DFT results

When MnTiAs (P-62m, no. 189) is calculated with r2SCAN+rVV10 (remark: the magnetic order is undecided), the μ0M is 0.20 T, the absolute value of the spin polarization at EF is 7 % and the lowest energy among non-FM spin configurations, referenced to FM is -41 meV per magnetic atom. We ran DFT (r2SCAN) on KNa2GaO3 (Pnma) and found that its mean K Bader volume is 19.3 Å3, its mean Na Bader volume is 8.7 Å3, its mean Ga Bader volume is 9.1 Å3 and its mean O Bader volume is 18.4 Å3. When holes in Ag2BeSnS4 (I-4) is calculated with r2SCAN + spin-orbit coupling, the thermopower at 300 K for a doping level of 1e+18 cm⁻³ is 679 μV/K, the thermopower at 300 K for a doping level of 1e+19 cm⁻³ is 482 μV/K, the thermopower at 300 K for a doping level of 1e+20 cm⁻³ is 296 μV/K and the thermopower at 300 K for a doping level of 1e+21 cm⁻³ is 135 μV/K. We ran PET-OMAD-S (machine-learned potential) on ScAuS2 (R-3m, no. 166) and found that its enthalpy of formation is -1.21 eV atom⁻¹. We ran DFT (r2SCAN) on Ta2NiAl3 (R-3m) and found that its CIELAB lightness is 75, its CIELAB a* is 3, its CIE 1976 b* coordinate is -3 and its CIELAB chroma is 5. We ran DFT (r2SCAN) on CoFe2WP2 (Pmn21, no. 31) (transition: Curie) and found that its magnetic disordering energy is 59 meV per spin, its local magnetic moment size in the magnetically disordered state relative to the ordered state is 87 % and its pressure change ΔP induced by magnetic disorder is -0.5 GPa. When Al6YLa5 (Immm, no. 71) is calculated with DFT (r2SCAN), the V/N is 26.9 A^3/atom. We ran vdW-DF-cx on AuAg2S2 (I4/mmm) and found that its DOS within ~0.4 eV of EF is 0.224 states/eV per atom.